Simulation summary

| Crystal | Symmetry | System | Functional | Distance from sulfur to the furthest atom in its first coordination sphere [Å] | ε_zz (z normal to the (100) plane) [%] |
|---|---|---|---|---|---|
| BiSBr | P21/m | -0.8% biaxial strain in the (100) plane | HSE06+D3 | 2.720 | 1.150 |